DFT results

lithium copper hafnium sulfide (LiCu3HfS4) (P-43m); DFT-r2SCAN; volume 19 Å3/atom
beta-tellurium dioxide (Pbca), substitutional niobium impurity at the tellurium site (Nb_Te); r2SCAN+rVV10 with HSE06 band edges (remark: further charges may be stable); (+/−) level relative to the valence band maximum 2.28 eV; (+/−) level's depth below the conduction band minimum 1.02 eV
silver uranium iodide (AgUI6) (P-31m); r2SCAN+rVV10; normalized first moment of the occupied I 5p projected density of states about the VBM -1.84 eV
GaGeAsS (P3m1), at 300 K; r2SCAN+rVV10; median free path of the heat carriers 85 nm; median speed of heat-carrying phonons 2.3 km s⁻¹; median relaxation time of heat-carrying phonons 31 ps
intermetallic Mg2AgZnGa (P2_1/m); DFT-r2SCAN; occupation n_4d per Ag atom 9.8; Ag 4d-band center vs. EF (occupied states) -5.66 eV; occupation n_3d per Zn atom 10; Zn 3d-band center vs. EF (occupied states) -7.82 eV; occupation n_4s per Ga atom 1.5; Ga 4s-band center vs. EF (occupied states) -6.46 eV
MgCdSe2 (P3m1), interstitial Se; r2SCAN+rVV10 with HSE06 band edges; N_unpaired (q = +2) 0.00; N_unpaired (q = +1) 1; N_unpaired (q = 0) 0.00; N_unpaired (q = -2) 0.00
calcium tantalum tungsten nitride (Ca2TaWN5) (Cmc2_1), at 300 K; DFT-r2SCAN; cubic force at classical thermal amplitudes (% of harmonic) 15; four-phonon scattering as a percentage of all scattering of heat-carrying phonons 6; off-diagonal contribution to lattice thermal conductivity in percent 9
GeVS2 (P63/mmc); DFT-r2SCAN; optical absorption per unit volume of a small spherical particle in water between 400 and 700 nm 18 μm²/μm³; optical absorption per unit volume of a small spherical particle in water between 700 and 1350 nm 5.6 μm²/μm³
SrRhSbO6 (P312); DFT-r2SCAN; B/G ratio 2.35; longitudinal sound velocity vL 5.46 km s⁻¹; transverse elastic wave velocity vt 2.84 km s⁻¹; average sound velocity 3.18 km s⁻¹; Debye temperature θD 391 K; minimum lattice thermal conductivity 1.1 W/(m·K)
Zn2Si2AsP3 (C2), substitutional holmium impurity at the zinc site (Ho_Zn); DFT-HSE06 (remark: 4f levels left out); (+/0) level relative to the valence band maximum 1.82 eV; (+/0) level's depth below the conduction band minimum 0.08 eV
YIrSbO (P4/nmm); DFT-r2SCAN; optical absorption per unit volume of a small spherical particle in water between 400 and 700 nm 13 μm²/μm³; optical absorption per unit volume of a small spherical particle in water between 700 and 1350 nm 5.7 μm²/μm³
TlAgB2Cl8 (R-3); r2SCAN+rVV10; occupation n_3p per Cl atom 5.3; normalized first moment of the occupied Cl 3p projected density of states about the VBM -2.56 eV